Computed values

SnAlMg4 in No. 123 / DFT (LDA) / volume of the unit cell (Z = 1) 146.2 Å³ / volume per atom 24.37 Å³
V4Nb2ZrHfGe4 in No. 107 / HISS / volume of the unit cell 375.5 Å³ / number of formula units Z 2
cristobalite-type BPO4 / DFT-PBE / volume of the unit cell (Z = 2) 132.3 Å³
In2Au3Ni in No. 164 / PET-OMat-S (machine-learned potential) / volume of the unit cell (Z = 1) 108.8 Å³
SnTe3 in No. 123 / DFT-HSE06 / volume of the unit cell 127.4 Å³ / number of formula units Z 1 / volume per atom 31.84 Å³
NiBaF6 in No. 166 / DFT-PBEsol / volume of the unit cell (hexagonal axes, Z = 3) 318.4 Å³ / volume per atom 13.26 Å³
InGaN2 in Cm / DFT-PBE / volume of the unit cell (24 atoms) 331.3 Å³
Cu3Sc2AlO6 in C2/m / DFT-PBEsol / volume of the unit cell (24 atoms) 280.4 Å³
Sn2GeZnO4 in No. 6 / SCAN+rVV10 / volume of the unit cell 134.7 Å³ / number of formula units Z 1
SnGa2Mn2 in No. 164 / PET-OMat-S (machine-learned potential) / volume of the unit cell 84.79 Å³ / number of formula units Z 1
MoP2 in No. 36 / SevenNet-l3i5 (machine-learned potential) / volume of the unit cell (Z = 4) 179.0 Å³ / volume per atom 14.92 Å³
CuZn4O5 in R3m / DFT-PBE / volume of the unit cell (hexagonal axes) 367.9 Å³ / number of atoms in the cell 30
Ga2HgSeTe3 in No. 1 / DFT-PBEsol / volume of the unit cell 209.1 Å³ / number of formula units Z 1 / volume per atom 29.87 Å³
K2O in No. 147 / SevenNet-0 (machine-learned potential) / volume of the unit cell 202.4 Å³ / number of atoms in the cell 9 / volume per atom 22.49 Å³
NiHgPd2O4 in No. 12 / MACE-MPA-0 (machine-learned potential) / volume of the unit cell 227.0 Å³ / number of formula units Z 2 / volume per atom 14.19 Å³
SnMoS4 in R3m / optB88-vdW / volume of the unit cell (hexagonal axes, Z = 3) 369.8 Å³ / volume per atom 20.54 Å³
Li2In2GeS6 in Cc / PBE0 / volume of the unit cell (44 atoms) 1016 Å³
Cu2BaO3 in No. 65 / DFT-HSE06 / volume of the unit cell (12 atoms) 179.6 Å³
FeCo2NiSe4 in No. 121 / DFT-r2SCAN / volume of the unit cell 325.8 Å³ / number of atoms in the cell 16
PbIn2BaO6 in No. 148 / DFT-PBEsol / volume of the unit cell (hexagonal axes) 520.7 Å³ / number of formula units Z 3 / volume per atom 17.36 Å³
Ga5InB2O12 in No. 31 / DFT-r2SCAN / volume of the unit cell (40 atoms) 382.8 Å³
AgCsO2 in No. 47 / DFT-HSE06 / volume of the unit cell (4 atoms) 79.72 Å³
CuGeO3 in No. 12 / r²SCAN+U+rVV10 / volume of the unit cell (20 atoms) 226.6 Å³
Zn2PbO4 in Fd-3m / DFT-HSE06 / volume of the unit cell 680.5 Å³ / number of formula units Z 8